Crystal & Symmetry & Functional & Result \\
\hline
Mn4Fe & I4/m & DFT-PBEsol & cell volume V (Z = 2) 105.8 Å³ \\
Y2PdAl8 & P4/mmm & DFT-r2SCAN & unit cell volume 204.3 Å³; number of atoms in the cell 11; volume per atom 18.57 Å³ \\
RbTlCl2 & Pmma & HSEsol & volume of the conventional unit cell (Z = 2) 244.5 Å³; volume per atom 30.56 Å³ \\
Rb2NaYF6 & Fm-3m & DFT-PBE & volume of the conventional unit cell (40 atoms) 731.2 Å³; volume per atom 18.28 Å³ \\
TiNiCuAl & F-43m & EAM (force field) & volume of the conventional unit cell 226.6 Å³; number of atoms in the cell 16 \\
K3MnSc2S6 & C2/m & DFT-r2SCAN & cell volume 540.0 Å³; number of formula units Z 2 \\
La2Te3 & Pnma & r2SCAN+rVV10 & unit cell volume 683.6 Å³; number of formula units Z 4; volume per atom 34.18 Å³ \\
Sr4Ca4Si3Ge & I4mm & optPBE-vdW & conventional cell volume (24 atoms) 753.2 Å³; volume per atom 31.38 Å³ \\